First-principles data

We ran r2SCAN on LaNi<sub>12</sub>B<sub>6</sub> [Cmc2<sub>1</sub>] and found that its net magnetic moment per f.u. is 0.00 Bohr magnetons.
We ran r2SCAN+rVV10 on Ba<sub>2</sub>CuPdO<sub>4</sub> [Pmma] and found that its net magnetic moment per f.u. is 0.00 Bohr magnetons.
When MgTe<sub>2</sub> [P-3m1] is calculated with rev-vdW-DF2, the net magnetic moment per f.u. is 0.00 Bohr magnetons.
We ran r2SCANh on Sr<sub>5</sub>Au<sub>2</sub>O<sub>8</sub> [I4/mmm] and found that its net magnetic moment per f.u. is 0.00 Bohr magnetons.
When cubic Laves phase TaCo<sub>2</sub> is calculated with optB86b-vdW, the net magnetic moment per f.u. is 0.61 Bohr magnetons.
When Sr4Cu3Si [P-6m2] is calculated with r2SCAN+rVV10, the net magnetic moment per f.u. is 0.00 Bohr magnetons.
We ran r2SCAN on MnAu5Ni6 [Pmm2] (remark: another spin order may be lower) and found that its net magnetic moment per f.u. is 7.06 Bohr magnetons.
When Eu2Co6Be9Si2 [R-3m] is calculated with PBE, the net magnetic moment per f.u. is 0.00 Bohr magnetons.
When TmSc(BO<sub>3</sub>)<sub>2</sub> [R-3] is calculated with HSE06 (remark: 4f moments left out), the net magnetic moment per f.u. is 0.00 Bohr magnetons.
We ran r2SCAN+rVV10 on NaFeSe<sub>2</sub> [C2/c] and found that its net magnetic moment per f.u. is 0.00 Bohr magnetons.
When Sr<sub>2</sub>RhSe<sub>3</sub>F [Pca2<sub>1</sub>] is calculated with r2SCAN, the net magnetic moment per f.u. is 0.00 Bohr magnetons.
We ran r2SCAN on Co<sub>5</sub>Pd [Cmmm] and found that its net magnetic moment per f.u. is 9.77 Bohr magnetons.
We ran PBEsol+SOC on murdochite-type Mg<sub>6</sub>MnO<sub>8</sub> (remark: other calculations of this phase find no net moment) and found that its net magnetic moment per f.u. is 3.0 Bohr magnetons.
When HoAu3 [P63/mmc] is calculated with r2SCAN (remark: 4f moments left out), the net magnetic moment per f.u. is 0.00 Bohr magnetons.
We ran r2SCAN on TiCr<sub>3</sub>Al<sub>2</sub> [P4/mmm] (remark: doubtful; another spin order may be lower) and found that its net magnetic moment per f.u. is 7.61 Bohr magnetons.
We ran r2SCAN+rVV10 on KV<sub>3</sub>Te<sub>3</sub> [P-1] and found that its net magnetic moment per f.u. is 0.00 Bohr magnetons.